At the r²SCAN level, SrCa3Cu2O6 [Cm, No. 8] shows a spacing between the uppermost valence band and the next one of like spin of 0.12 eV. At the r²SCAN level, Na2CuF5 [Imm2, No. 44] shows a spacing between the uppermost valence band and the next one of like spin of 0.67 eV. According to r2SCAN+U, Pb2CoTeO6 [P-1, No. 2] has a spacing between the uppermost valence band and the next one of like spin of 0.01 eV. According to r²SCAN, SrRhPuO6 [P-31c, No. 163] has a spacing between the uppermost valence band and the next one of like spin of 0.00 eV. According to r2SCAN+U, MgFeGaO4 [Imma] has a spacing between the uppermost valence band and the next one of like spin of 0.25 eV. At the r2SCAN+U level, ZnCoF5 [C2/c, No. 15] shows a spacing between the uppermost valence band and the next one of like spin of 0.00 eV. According to r²SCAN, InTiIrO6 [P42nm, No. 102] has a spacing between the uppermost valence band and the next one of like spin of 0.04 eV. At the r2SCAN+rVV10 level, C10H10Cl6CoN2 [P-1, No. 2] shows a spacing between the uppermost valence band and the next one of like spin of 0.00 eV and a magnitude of the VBM offset between spin channels of 0.91 eV.